First-principles data

Compound	Space group	Functional	Remark	Result
Cu3MnF6	R-3	r2SCAN meta-GGA	another spin order may be lower	magnetic moment per formula unit 1.0 μB
Mo2Fe5SiB2	P4/mbm	r2SCAN meta-GGA	-	magnetic moment 0.00 μB per formula unit
NaCu2CrF7	C2/c	r2SCAN meta-GGA	another spin order may be lower	total magnetic moment 4.00 μB per formula unit
Cu2NiSe3	P-6m2	r2SCAN meta-GGA	another spin order may be lower	magnetic moment per formula unit 1.11 μB